When Cl6NpRbSr [P-31c, no. 163] is calculated with r²SCAN+U, the depth of the opposite-spin VBM below the overall VBM is 2.29 eV and the spin splitting between the conduction band edges is 0.84 eV.

We ran r²SCAN on PtP2O6 [Pmna] (at 300 K) and found that its κL along a is 15 W/(m·K), its κL,b is 28 W/(m·K) and its κ_lat (c axis) is 15 W/(m·K).

When KMo3Se3 [P6_3/m, no. 176] is calculated with r²SCAN, the EFG tensor eigenvalue Vzz for K is 0.63 ×10²¹ V/m², the electric field gradient asymmetry η at the potassium nucleus is 0.00, the K quadrupolar coupling magnitude is 0.919 MHz, the highest-frequency K NQR line is 0.460 MHz, the EFG tensor eigenvalue Vzz for Mo is -6.53 ×10²¹ V/m² and the electric field gradient asymmetry η at the molybdenum nucleus is 0.72.

When Cs3Er2I9 [P63/mmc] is calculated with r²SCAN+rVV10 (remark: 4f levels left out), the convex hull distance ΔE_hull is 0.0 meV atom⁻¹, the crystallographic density Dx is 4.96 g/cc and the E_form (SOC) is -1.703 eV atom⁻¹.

When MnIr4Al3 [Pmmm] is calculated with r²SCAN, the calculated VBM–CBM gap is 0.00 eV.

We ran r²SCAN on FeTaY [P4/nmm, no. 129] and found that its ε2^inter(3 eV) is 17 and its ε2^inter(5 eV) is 9.4.

When BrFHLa [R-3m, no. 166] is calculated with r²SCAN+rVV10, the avg. Bader charge (La) is 2.09 e, the avg. Bader charge (H) is -0.61 e, the avg. Bader charge (Br) is -0.66 e and the avg. Bader charge (F) is -0.82 e.

When AgCu2SbSe4 [I-42m, no. 121] is calculated with HSE06, the calculated VBM–CBM gap is 0.28 eV.

When NOU [Pnma, no. 62] is calculated with r²SCAN, the magnitude of the U spin magnetic moment with spin-orbit coupling is 0.77 μ_B.

We ran HSE06 with spin–orbit coupling on hole transport in BaF5Sb [Pbcm, no. 57] and found that its 300 K Seebeck coefficient when doped to 1e+18 carriers per cubic centimeter is 610 uV/K, its 300 K Seebeck coefficient when doped to 1e+19 carriers per cubic centimeter is 412 uV/K, its 300 K Seebeck coefficient when doped to 1e+20 carriers per cubic centimeter is 220 uV/K and its 300 K Seebeck coefficient when doped to 1e+21 carriers per cubic centimeter is 61 uV/K.

We ran r²SCAN on Ca3AuZn2 [P4/mmm] and found that its mean atomic volume is 24.0 Å3/atom.

We ran r²SCAN on an antimony-on-tellurium substitution in a sheet of HfS2Te2Zr (with 25% antimony) (remark: doubtful) and found that its E_vac − EF is 5.58 eV.

When AsCoO4 [I4_1md, no. 109] is calculated with r²SCAN+U, the bulk modulus K is 246 GPa.

We ran GGA-PBEsol on N6Zn [C2, no. 5] (biaxial ε∥ = -2.4%, (001) plane) and found that its static k value is 5.4.

When Al8Ca3Y [P3m1, no. 156] is calculated with r²SCAN, the ε′(633 nm) is -1.2 and the imaginary part of the dielectric function at 633 nm is 19.

As measured, Cu4KS3 (P4/mmm) has a resistivity of 250 μΩ cm (298 K). When Cu4KS3 [P4/mmm, no. 123] is calculated with r²SCAN (remark: doubtful), the bulk resistivity at room temperature is 76.8 μΩ-cm.

We ran r²SCAN+rVV10 on RuGa2(001) on an AlAs(111)A substrate and found that its interfacial work of separation is 1.64 J/m^2, its minimum interfacial distance is 2.36 Å and its dipole potential step across the interface is -0.856 eV.

We ran r²SCAN on a neutral vacancy on the gallium sublattice in B4Ga3Pt9 [P-62c, no. 190] (Ga-rich) and found that its ΔEf without atomic relaxation is 1.96 eV and its total magnetic moment change ΔM is 0.0 μ_B.

We ran r²SCAN on AlCoFeIr [F-43m, no. 216] and found that its logarithmic volume derivative of the magnetic moment is 0.28 and its bulk modulus −V(∂P/∂V) is 218 GPa.

We ran r²SCAN on InRh2SiSr [P4/nmm, no. 129] and found that its bulk modulus K is 115 GPa.

When Pmc21 ScAlN2(010) [wurtzite (10-10)] on Fd-3m Si(111) is calculated with r²SCAN+rVV10, the interfacial work of separation is 2.26 J/m^2, the minimum interfacial distance is 1.81 Å and the dipole potential step across the interface is -3.04 eV.

We ran r²SCAN on CrV [Pm-3m, no. 221] and found that its V atomic magnetic moment μ(V) is -0.96 μ_B and its Cr atomic magnetic moment μ(Cr) is 1.69 μ_B.

We ran HSE06 on CaLaPt4 [F-43m, no. 216] (remark: doubtful: it includes the strain energy of another functional's geometry) and found that its enthalpy of formation is -1.14 eV atom⁻¹.

We ran r²SCAN with spin–orbit coupling on CrNi15Sn4 [P4/mmm, no. 123] and found that its spin magnetisation is 0.08 T.

We ran r²SCAN on the (010) surface of Ga7WSi8O28 [P1] (remark: may be polar) and found that its specific surface energy is 1.13 J/m^2.

When Ni5Si [Amm2] is calculated with r²SCAN with spin–orbit coupling, the magnetocrystalline anisotropy constant is 0.36 MJ/m³, the MAE is 0.047 meV per magnetic atom, the anisotropy field Ba is 2.4 T, the hardness parameter κ is 1.80, the theoretical limit of the magnetic energy product (BH)_max is 27 kJ/m³ and the spin magnetisation is 0.37 T.

When Nb3PN [Cmcm] is calculated with r²SCAN, the hyperbolic bandwidth is 0.00 eV and the mean imaginary dielectric constant ε₂ due to interband transitions at wavelengths of 800 to 2500 nm is 63.

When HfNi2Ti [P2_1/m, no. 11] is calculated with r²SCAN, the electronic density of states at the Fermi level N(EF) is 0.61 per eV per atom.

We ran HSE06 on AgCd2(BO3)2 [P-1] and found that its calculated smallest direct band-gap energy Eg,dir is 2.08 eV.

When InMgPbSn [P4mm, no. 99] is calculated with GGA-PBEsol, the crystallographic density Dx is 7.459 g/cc, the nearest-neighbor distance averaged over all atoms is 3.219 Å, the a-axis lattice constant is 3.354 Å, the lattice constant c is 9.201 Å and the avg. NN distance at the Pb site (12 neighbors) is 3.357 Å.

We ran r²SCAN+rVV10 on Ba2NpS6Y [P2_1/c, no. 14] and found that its convex hull distance ΔE_hull is 52 meV atom⁻¹, its cohesive energy (E_coh) is 5.38 eV atom⁻¹, its crystallographic density Dx is 4.86 g/cc and its E_form (SOC) is -2.170 eV atom⁻¹.

When BaIrSnO6 [P312] is calculated with GGA-PBEsol, the mean atomic volume is 15.7 Å3/atom.